melt-quenched amorphous Zn37Ga10.4O52.6 / r2SCAN+rVV10 (remark: a learned potential made the glass; this method failed its lab check; its conductivities tend to be low) / Allen–Feldman thermal conductivity κAF at T = 100 K: 0.467 W/m·K / Allen–Feldman thermal conductivity κAF at T = 150 K: 0.589 W/m·K / Allen–Feldman thermal conductivity κAF at T = 200 K: 0.668 W/m·K / Allen–Feldman thermal conductivity κAF at T = 250 K: 0.720 W/m·K / Allen–Feldman thermal conductivity κAF at T = 400 K: 0.799 W/m·K / Allen–Feldman thermal conductivity κAF at T = 500 K: 0.822 W/m·K
BaCu3InS4 (Ama2) / r2SCAN / conduction-band effective mass: 0.27 m_e
Cs2LiY(BH4)6 (Fm-3) / r2SCAN / E_form: -0.40 eV/atom
Cd(BF4)2 (C2/c) / HSE06 / theoretical E_gap: 8.24 eV
P63/mmc Ti(10-10) on I4/mcm BaTe2(100) / r2SCAN+rVV10 with HSE06 band edges (remark: this method failed a lab check: a barrier's change between two metals on one substrate) / barrier height ΦBn: 0.65 eV / barrier height ΦBp: 0.43 eV
Cs2PbGe (I-4c2) / r2SCAN / mean atomic volume: 44.3 Å3/atom
Sc3Te3Se (I4132) / r2SCAN+rVV10 / EFG tensor eigenvalue Vzz for Se: -1.10 ×10²¹ V/m² / selenium electric field gradient (EFG) asymmetry parameter: 0.00
Pb2SBr2 (R-3m) / HSE06 / theoretical Eg^dir: 2.177 eV
MgSe2 (Pnnm) / r2SCAN / G-modulus: 28 GPa / Young's modulus: 71 GPa
Zr5Rh3 (P63/mcm) / r2SCAN / free-carrier plasma frequency: 2.76 eV / root-mean-square Fermi velocity: 2.60 ×10⁵ m/s / λ × ρ0: 18.3 ×10⁻¹⁶ Ω m² / plasma frequency along the direction where it is lowest: 2.13 eV / max. plasma freq.: 3.71 eV / product of resistivity and electron mean free path along the most favourable axis: 11.4 ×10⁻¹⁶ Ω m²
film of Pb (111) on CoSi (001) / r2SCAN+rVV10 / work of separation W_sep: 1.62 J/m^2 / adhesion energy Wad (capped at twice the metal's surface energy): 0.93 J/m^2 / angle of contact: 0 degrees / interfacial separation: 2.20 Å
LiMg3Cu8 (R3m) / r2SCAN / theoretical E_gap: 0.00 eV
YVSeS3 (P-1) / r2SCAN+rVV10 / hole mass mh at 12° off the b-axis: 0.98 m_e / effective mass of holes at an angle of 16° to [10−1]: 2.8 m_e / effective mass of holes at an angle of 17° to [101]: 5.2 m_e
Ca2AgIn5 (Cmcm) / r2SCAN / E_form: -0.37 eV/atom
Hf3Ta2Ge3 (P63/mcm) / r2SCAN / resistivity–mean free path product along the worst axis: 30.4 ×10⁻¹⁶ Ω m²
CeAgPb(10-10) surface (P63mc), 8.4 Å thick film / HSE06 / electron work function: 4.50 eV
high-pressure clinoenstatite (MgSiO3) (C2/c), Cl on O's site, site 8f at 0.12 0.27 0.13 / r2SCAN with HSE06 band edges (remark: further charges may be stable) / spectral width of the emission at T = 300 K (h⁺ capture, initial q = -1): 1.01 eV
KInC2O6 (R-3), +1.6% isotropic strain within the (0001) plane / evGW0@r2SCAN / theoretical Eg^dir: 7.431 eV
film of Pb (001) on LaScO3 (100) / r2SCAN+rVV10 with HSE06 band edges / barrier height ΦBn: 2.13 eV
delafossite CuScO2 (R-3m), temperature: 300, grain: 20 / Boltzmann equation in the hybrid HSE06 / average lattice thermal conductivity at 300 K from the Boltzmann transport equation (HSE06): 32.30 W/m·K / LTC in the most thermally resistive direction at 300 K from the phonon Boltzmann equation at the HSE06 level: 24.91 W/m·K / ratio of maximum to minimum directional lattice thermal conductivity at 300 K from the Boltzmann transport equation with HSE06: 1.89 / avg. phonon linewidth/frequency (300 K, BTE, HSE06): 1.18 % / relative weight of the Wigner coherence term in κ_lat at 300 K (BTE with the HSE06 hybrid functional): 0.46 % / isotropically averaged κph for 20 nm grains at 300 K at the HSE06 level: 8.6 W/m·K
Sr2PO3N (Pnma), Er on Sr's site, site 4c at 0.01 0.25 0.2, in the growth that favours it most / r2SCAN with HSE06 band edges (remark: further charges may be stable) / formation energy at the VBM for charge state +1: -1.81 eV / formation energy at the VBM for charge state 0: 2.59 eV
La3Co (Pnma) / r2SCAN / resistivity–mean free path product along the worst axis: 39.6 ×10⁻¹⁶ Ω m² / spin polarisation of the current: 22 %
hexagonal La2O2S (P-3m1), neutral S monovacancy, S-rich / r2SCAN / E_f: 5.30 eV
Be4TeO7 (F-43m) / r2SCAN / refr. index: 1.77